Computed values

rock-salt PbSe [Fm3̄m] (at 6 GPa) was studied in DFT-PBEsol (remark: doubtful), where its mode-averaged Grüneisen parameter at T = 300 K equals 1.487. In experiments on PbSe (NaCl type, Fm-3m) at ambient pressure, the Grüneisen parameter is 1.65.